Ag1 Cu7 (Fm-3m, No. 225) by GFN1-xTB (tight binding) => cell volume 466.4 Å³, number of formula units Z 4
Na1 P1 Pd1 S4 (I4/mcm, No. 140) by GGA-PBE => volume of the conventional unit cell (28 atoms) 700.8 Å³
Al1 B1 Ga1 P3 (Cm, No. 8) by DFT-LDA => cell volume (Z = 4) 390.0 Å³
Al5 Ir1 Pt4 (P4/mmm, No. 123) by BLYP => volume of the unit cell 152.7 Å³, number of atoms in the cell 10
Mg1 O10 Sr4 Ti3 (I-4m2, No. 119) by GGA-PBE => unit cell volume 498.7 Å³, number of formula units Z 2, volume per atom 13.85 Å³
Al1 Ga1 Sb2 (R3m, No. 160) by GGA-PBE => cell volume (hexagonal axes, 12 atoms) 361.0 Å³
L1₂-ordered Pt3Ag by AM05 => unit cell volume (Z = 1) 60.77 Å³
Al3 Cu1 Nb2 (R-3m, No. 166) by HSE06 hybrid DFT => unit-cell volume (hexagonal axes) 270.9 Å³, number of formula units Z 3
Se4 Sn1 Ti1 (P-3m1, No. 164) by rev-vdW-DF2 => unit-cell volume 144.2 Å³, number of formula units Z 1, volume per atom 24.03 Å³
Sn7Si (I-42m) by GFN1-xTB (tight binding) (remark: doubtful: this method may have relaxed the cell to another structure than the given one) => cell volume 337.5 Å³, number of atoms in the cell 16
Mg1 O4 Si1 V1 (P4_122, No. 91) by r2SCAN+U => cell volume V 271.3 Å³, number of formula units Z 4, volume per atom 9.690 Å³
Mo1 Se6 W2 (Cmcm, No. 63) by r2SCAN+rVV10 => unit cell volume 744.1 Å³, number of formula units Z 4
La2 Ni1 Se4 (Fmmm, No. 69) by HSE06 hybrid DFT => volume of the unit cell 694.1 Å³, number of atoms in the cell 28
Fe1 Mn2 O6 W1 (P1, No. 1) by r2SCAN+U => unit cell volume 113.3 Å³, number of atoms in the cell 10
Ni2 Si2 Y1 (I4/mmm, No. 139) by GGA-PBE => unit cell volume 150.6 Å³, number of atoms in the cell 10, volume per atom 15.06 Å³
Tl3AsO4 (thallium(I) arsenate) (P-43n, No. 218) by SevenNet-0 (machine-learned potential) => conventional cell volume 344.1 Å³, number of formula units Z 2
wurtzite cadmium oxide by r2SCAN meta-GGA => unit cell volume (Z = 2) 64.99 Å³, volume per atom 16.25 Å³
In1 Zr3 (I4/mmm, No. 139) by MS-B86bl => unit cell volume (8 atoms) 179.5 Å³, volume per atom 22.44 Å³
Mg2ZnCu3 (R-3m) by DFT-LDA => cell volume (hexagonal axes, 18 atoms) 247.0 Å³
LiAu3 (I4/mmm) by r2SCAN meta-GGA => volume of the unit cell (Z = 2) 131.4 Å³
HfZr2S2Se2Te2 (C2) by rVV10 => volume of the unit cell (Z = 2) 496.0 Å³
Ge3 Sn1 Te4 (C2/m, No. 12) by GGA-PBEsol => conventional cell volume 430.4 Å³, number of atoms in the cell 16
Mg2 O6 Si1 Sn1 (R3, No. 146) by GGA-PBE => volume of the conventional unit cell (hexagonal axes) 308.7 Å³, number of formula units Z 3
Fe2O3 (ferric oxide) (R-3c, No. 167) by GGA-PBEsol (remark: doubtful: the run may have ended in a false, metastable or unconverged electronic or spin state) => cell volume (hexagonal axes) 252.7 Å³, number of atoms in the cell 30